DFT results

platinous nitrate (P2₁/c, No. 14) by hybrid DFT (HSE06) => calculated minimum direct band gap 3.59 eV, calculated E_g (with SOC) 3.42 eV, calculated minimum vertical band gap in the presence of SOC 3.42 eV
Ti3C2Ga (P63/mmc) by r2SCAN+rVV10 => E_form -0.98 eV atom⁻¹
RuNi3Cu4 (Cmm2) by DFT (r2SCAN) => volume per atom 11.5 A^3/atom
Fm-3m CoSi2(110) on Amm2 BaTiO3(100) by r2SCAN+rVV10 with HSE06 band edges (remark: this method failed a lab check: a barrier's change between two metals on one substrate) => E_c − E_F at the interface 0.34 eV, E_F − E_v at the interface 3.17 eV